PBEsol gives Co3NiBeB3 in Pmc21 a formation energy of -0.4 eV/atom. r2SCAN+rVV10 gives beryllium metaphosphate (BeP2O6) in C2 a magnetization M of 0.0 μ_B/atom. r2SCAN+rVV10 gives B1 lutetium monoselenide a mass per unit volume of 9.70 g/cm^3, a decomposition energy (negative if stable) of 31 meV atom⁻¹, an atomization energy per atom of 5.44 eV/atom and a N(EF) of 0.45 per eV per atom. r2SCAN+rVV10 predicts that HgKCsSe2 in Pmc2_1 has a magnetization M of 0.0 μ_B/atom. a calculation of effective masses (r2SCAN on HSE06's structure, without spin-orbit coupling) gives Mg3ZnO4 in Cmmm a lowest hole effective mass in any crystal direction of 2.30 mₑ, an effective hole mass mh* along the direction of largest mass of 4.78 mₑ, a separation ΔE between the top valence band and the next lower band at the hole band edge of 0.01 eV, a smallest vertical gap to the next band up among states near the conduction band edge of 3.59 eV and a minimum energy spacing between the highest and second-highest valence bands near the band edge of 0.00 eV. r²SCAN predicts that Ti2VGeB4 in P3m1 has an elastic shear modulus of 175 GPa and a modulus of elasticity in tension of 415 GPa. PBE predicts that AlB2-type TiB2 in P6/mmm (+1% biaxial strain in the (0001) plane) has a density of states within about 0.2 eV of the Fermi energy of 0.136 states/eV per atom, a Drude ħω_p (rms average over x, y and z) of 3.382 eV, a free-carrier plasma energy in the c direction of 3.201 eV, a direction-averaged ρλ of 24.64 10⁻¹⁶ Ω m², a product of resistivity and electron mean free path in the ab plane of 23.07 10⁻¹⁶ Ω m² and a ρλ figure of merit for c-axis transport of 28.50 10⁻¹⁶ Ω m². r²SCAN predicts that cadmium sulfite (CdSO3) in P2_1/c has a volume of 14 Å³ per atom.